formula & symmetry & case & theory & remark & result & experiment \\
\hline
BaCF & #12 & - & PET-MAD-S 1.6 (machine-learned potential) & - & lowest Γ-point phonon frequency excluding acoustic modes (imaginary reported as negative) 61.01 cm-1 & - \\
ZnCaF$_{4}$ & #88 & - & PBEsol & - & lowest Γ-point phonon frequency excluding acoustic modes (imaginary reported as negative) 77.65 cm-1; mean electronic dielectric constant ε$_{∞}$ 2.420; static refractive index n(0) averaged over directions 1.556; birefringence (n$_{e}$ − n$_{o}$) -0.010 & refractive index 1.455 (at 589 nm, least principal value) \\
Cu$_{3}$IrTi$_{4}$ & #99 & - & r2SCAN & - & lowest Γ-point phonon frequency excluding acoustic modes (imaginary reported as negative) 55.39 cm-1 & - \\
RbCl$_{2}$ & #12 & - & HISS & - & lowest Γ-point phonon frequency excluding acoustic modes (imaginary reported as negative) 31.74 cm-1 & - \\
ordered Cd$_{0.8}$Hg$_{0.2}$Se & #119 & - & PBEsol & - & lowest Γ-point phonon frequency excluding acoustic modes (imaginary reported as negative) 24.00 cm-1; lattice thermal conductivity (κ$_{xx}$ + κ$_{yy}$ + κ$_{zz}$)/3 at 300 K 1.991 W/m-K; lattice thermal conductivity perpendicular to the c axis at 300 K 2.209 W/m-K; orientation-averaged phonon thermal conductivity at 300 K for isotopically pure material 2.011 W/m-K & - \\
Li$_{2}$Rb$_{2}$SiO$_{4}$ & #12 & - & MACE-MPA-0 (machine-learned potential) & - & lowest Γ-point phonon frequency excluding acoustic modes (imaginary reported as negative) -278.8 cm-1 & - \\
infinite-layer CuCaO$_{2}$ & - & - & SOGGA & - & lowest Γ-point phonon frequency excluding acoustic modes (imaginary reported as negative) 127.8 cm-1 & - \\
zincblende boron phosphide & #216 & [110]–[001] shear strain: +1.5% & GFN1-xTB (tight binding) & - & lowest Γ-point phonon frequency excluding acoustic modes (imaginary reported as negative) 775.8 cm-1 & - \\
MgRbSbI$_{6}$ & #149 & - & r2SCAN & - & lowest Γ-point phonon frequency excluding acoustic modes (imaginary reported as negative) 24.81 cm-1; mean electronic dielectric constant ε$_{∞}$ 4.010; static refractive index n(0) averaged over directions 2.002; birefringence (n$_{e}$ − n$_{o}$) -0.275 & - \\
CuKO & #139 & +3% equibiaxial strain in (001), other strain components zero & r2SCAN & - & lowest Γ-point phonon frequency excluding acoustic modes (imaginary reported as negative) 64.60 cm-1 & - \\
Co$_{2}$TaP$_{2}$ & #164 & - & MACE-MPA-0 (machine-learned potential) & - & lowest Γ-point phonon frequency excluding acoustic modes (imaginary reported as negative) 109.6 cm-1 & - \\
FeTi$_{5}$ & #123 & - & MACE-MPA-0 (machine-learned potential) & - & lowest Γ-point phonon frequency excluding acoustic modes (imaginary reported as negative) 101.8 cm-1 & - \\
Nb$_{2}$SrPb$_{3}$O$_{9}$ & #164 & in the unit cell of Ba$_{3}$SrNb$_{2}$O$_{9}$ & r2SCAN & - & lowest Γ-point phonon frequency excluding acoustic modes (imaginary reported as negative) -146.1 cm-1 & - \\
ZnCd$_{3}$STe$_{3}$ & #160 & - & PBEsol & - & lowest Γ-point phonon frequency excluding acoustic modes (imaginary reported as negative) 24.41 cm-1; lattice thermal conductivity (κ$_{xx}$ + κ$_{yy}$ + κ$_{zz}$)/3 at 300 K 4.280 W/m-K; lattice thermal conductivity perpendicular to the c axis at 300 K 4.546 W/m-K; orientation-averaged phonon thermal conductivity at 300 K for isotopically pure material 4.356 W/m-K & - \\
CaAl$_{2}$S$_{4}$ (calcium thioaluminate) & #166 & [1$\bar{1}$00]–[0001] shear strain: +1.5% & r²SCAN+D3(BJ) & - & lowest Γ-point phonon frequency excluding acoustic modes (imaginary reported as negative) 57.31 cm-1 & - \\
B$_{4}$PAs$_{2}$Sb & #25 & under biaxial strain of -0.5% in the (100) plane & PBEsol & - & lowest Γ-point phonon frequency excluding acoustic modes (imaginary reported as negative) 119.8 cm-1; lattice thermal conductivity (κ$_{xx}$ + κ$_{yy}$ + κ$_{zz}$)/3 at 300 K 213.2 W/m-K; orientation-averaged phonon thermal conductivity at 300 K for isotopically pure material 246.8 W/m-K & - \\
SnGaAu & #216 & - & PBEsol & - & lowest Γ-point phonon frequency excluding acoustic modes (imaginary reported as negative) 117.9 cm-1; total EPC strength λ 0.612; electron mean free path λ (300 K) 8.303 nm & - \\
ZrTe$_{2}$ (zirconium ditelluride) & #166 & +2.4% uniaxial deformation along [11$\bar{2}$0], cell otherwise fixed & r²SCAN+D3(BJ) & - & lowest Γ-point phonon frequency excluding acoustic modes (imaginary reported as negative) 101.7 cm-1 & - \\
CuYS$_{2}$ & #10 & - & PBEsol & - & lowest Γ-point phonon frequency excluding acoustic modes (imaginary reported as negative) 91.59 cm-1 & - \\
ZnCd$_{5}$SSe$_{5}$ & #146 & under biaxial strain of -1% in the (0001) plane & HSE12s & - & lowest Γ-point phonon frequency excluding acoustic modes (imaginary reported as negative) 39.79 cm-1 & - \\
Ag2ZnSiS4 & I-4 & - & HISS & - & lowest Γ-point phonon frequency excluding acoustic modes (imaginary reported as negative) 41.95 cm-1 & - \\
CuGaI4 & I-4 & at 2 GPa & HSE06 & - & lowest Γ-point phonon frequency excluding acoustic modes (imaginary reported as negative) 45.91 cm-1 & - \\
Pt$_{2}$Co$_{3}$Mo$_{3}$ & #25 & - & PBEsol & - & lowest Γ-point phonon frequency excluding acoustic modes (imaginary reported as negative) 61.50 cm-1 & - \\
Ga4PN2Sb & P-4m2 & - & HSE12 & - & lowest Γ-point phonon frequency excluding acoustic modes (imaginary reported as negative) 54.27 cm-1 & - \\
GaAuYMg & #216 & - & r2SCAN & - & lowest Γ-point phonon frequency excluding acoustic modes (imaginary reported as negative) 83.20 cm-1 & - \\
AuAgS$_{2}$ & #12 & - & vdW-DF & doubtful: it relaxed to a cell whose proportions differ from the given one's by over 8% & lowest Γ-point phonon frequency excluding acoustic modes (imaginary reported as negative) 50.36 cm-1 & - \\
VGe2 & I4/mmm & - & HSE06 & - & lowest Γ-point phonon frequency excluding acoustic modes (imaginary reported as negative) 170.0 cm-1 & - \\
InSc$_{2}$O & #166 & - & PBEsol & - & lowest Γ-point phonon frequency excluding acoustic modes (imaginary reported as negative) 101.7 cm-1 & - \\
LiNaNb2O6 & Pmm2 & - & PBEsol & - & lowest Γ-point phonon frequency excluding acoustic modes (imaginary reported as negative) 78.27 cm-1; mean electronic dielectric constant ε$_{∞}$ 5.011; static refractive index n(0) averaged over directions 2.239 & - \\
PbMgSe$_{2}$ & #122 & - & PET-OMAD-S (machine-learned potential) & - & lowest Γ-point phonon frequency excluding acoustic modes (imaginary reported as negative) 26.97 cm-1 & - \\
CdZn$_{5}$MgS$_{7}$ & #8 & - & PBEsol & - & lowest Γ-point phonon frequency excluding acoustic modes (imaginary reported as negative) 41.74 cm-1 & - \\
HgCdSSe & #160 & - & Stillinger-Weber (force field) & - & lowest Γ-point phonon frequency excluding acoustic modes (imaginary reported as negative) 41.28 cm-1 & - \\